Simulation summary

WC run on hexagonal CsNiF3 (space group P63/mmc), no spin (remark: doubtful: it includes the strain energy of another functional's geometry) finished: energy relative to the ferromagnetic start = 1206 meV per Ni atom